First-principles data

monoclinic Ca₂HfZrSb₄ (P2/m); MS-PBEl; cell volume V 226.0 Å³; number of formula units Z 1; volume per atom 28.25 Å³
Cs2SrCdSb2 (P-4m2); PET-OMAD-S (machine-learned potential); cell volume V (Z = 1) 238.2 Å³